Computed values

tetragonal W₄Co₈NiPt₃ [I4/mmm] by r2SCAN → unit cell volume 396.3 Å³, number of formula units Z 2
monoclinic Zn₆S₅Se [C2] by HSE06 → conventional cell volume 491.1 Å³, number of formula units Z 2
hexagonal Hf₃Rh₂CuAl₃ [P-62m] by r2SCAN → unit cell volume (9 atoms) 149.0 Å³
melilite-type Sr₂MgSi₂O₇ by r2SCAN → volume of the unit cell (Z = 2) 331.4 Å³
tetragonal NaCu₂VS₄ [P-42m] by r2SCAN → unit cell volume 197.4 Å³, number of formula units Z 1
hexagonal LaPt₃Zn₂ [P6/mmm] by r2SCAN → conventional cell volume (6 atoms) 107.8 Å³
tetragonal PdAg₈ [I4/mmm] by N12 → cell volume V (18 atoms) 302.5 Å³, volume per atom 16.80 Å³
tetragonal NaZnSb [P4/nmm] by PET-MAD-S 1.6 (machine-learned potential) → volume of the unit cell 144.6 Å³, number of atoms in the cell 6, volume per atom 24.09 Å³